First-principles data

AuMo2C (space group R-3m)
functional: DFT-PBEsol
elastic Debye temperature: 395.2 K

In2K2IBr5 (space group P1)
functional: DFT-r2SCAN
elastic Debye temperature: 115.5 K

IrKSe2 (space group R3m)
functional: DFT-PBEsol
elastic Debye temperature: 248.8 K

LaPtZn (space group P-6m2)
functional: DFT-PBEsol
elastic Debye temperature: 145.9 K

InLuS2 (space group R3m)
functional: DFT-PBEsol
elastic Debye temperature: 235.8 K

Al4InN5 (space group I-4m2)
functional: DFT-PBEsol
elastic Debye temperature: 703.7 K

La2CaGeO6 (space group R-3)
functional: DFT-r2SCAN
elastic Debye temperature: 428.4 K

Au6TiY (space group Pmm2)
functional: DFT-PBEsol
elastic Debye temperature: 219.3 K

B4PAsSb2 (space group Pmm2)
functional: PET-MAD-S 1.6 (machine-learned potential)
elastic Debye temperature: 588.1 K

Cr3VZr4Ge4 (space group C2/m)
functional: SevenNet-0 (machine-learned potential)
elastic Debye temperature: 325.1 K

Ag2MgGeS2Se2 (space group Fmm2)
functional: DFT-PBEsol
elastic Debye temperature: 212.9 K

SnSc2Sb (space group Cmcm)
functional: DFT-PBEsol
elastic Debye temperature: 285.3 K

WZr2Ge2Si4 (space group C222)
functional: DFT-PBEsol
elastic Debye temperature: 531.1 K

Pt4RhCr (space group Cm)
functional: PET-OMat-S (machine-learned potential)
elastic Debye temperature: 279.1 K

InSc4AlN6 (space group P3m1)
functional: DFT-PBEsol
elastic Debye temperature: 786.9 K

Rh2V (space group I4/mmm), same cell size and shape as CrRh2
functional: DFT-r2SCAN
elastic Debye temperature: 453.5 K

Co2Cr (space group Immm)
functional: MACE-MPA-0 (machine-learned potential)
elastic Debye temperature: 565.0 K

VWCN (space group Pmn21)
functional: DFT-PBEsol
elastic Debye temperature: 755.6 K

Cu2SiS2Te (space group Imm2), on the lattice of Cu2GeS2Te
functional: DFT-r2SCAN
elastic Debye temperature: 325.5 K

Ni2IrTa (space group P4/mmm)
functional: DFT-r2SCAN
elastic Debye temperature: 407.8 K

Zn3Pt5 (space group Pbam)
functional: DFT-r2SCAN
elastic Debye temperature: 279.7 K

Sn3Ge4C3 (space group Cm)
functional: MACE-MPA-0 (machine-learned potential)
elastic Debye temperature: 247.2 K

GaLa2Te (space group R-3m)
functional: DFT-r2SCAN
elastic Debye temperature: 199.7 K

ThBi (space group P63/mmc)
functional: optB86b-vdW
elastic Debye temperature: 158.6 K

MoGeO2 (space group C2/m)
functional: DFT-PBEsol
remark: doubtful: it relaxed to a cell whose proportions differ from the given one's by over 8%
elastic Debye temperature: 498.8 K

ZnInLaSe3 (space group P21/m)
functional: DFT-HSE06
elastic Debye temperature: 174.8 K

K2AlH5 (space group P4/mmm)
functional: DFT (LDA)
elastic Debye temperature: 458.1 K

C4H4Cl2HgN2 (space group C2/c)
functional: HSE06+D3(BJ)
elastic Debye temperature: 162.1 K

ZnIrFeTi (space group F-43m)
functional: DFT (LDA)
elastic Debye temperature: 388.9 K

Ta2O3 (space group C2/c)
functional: DFT-PBEsol
elastic Debye temperature: 454.4 K

NiAgP (space group F-43m)
functional: DFT-PBEsol
elastic Debye temperature: 267.4 K

AlSc2Sb (space group Cmcm), same cell size and shape as Sc2SnSb
functional: DFT-r2SCAN
elastic Debye temperature: 331.5 K